| Compound | Space group | Method | Total energy with respect to the Imm2-ordered phase [meV per atom] |
|---|---|---|---|
| Sc₂Se₂SnTe₂ | P1, triclinic | PBEsol | 6.604 |